Computed values

r2SCAN meta-GGA run on CaY₂F₈ (space group Fmm2) (remark: has imaginary modes) finished: min. phonon freq. (imag. as negative) = -48 cm^-1, phonon cut-off frequency ν_max = 540 cm^-1, maximum ωLO(Γ) = 540 cm^-1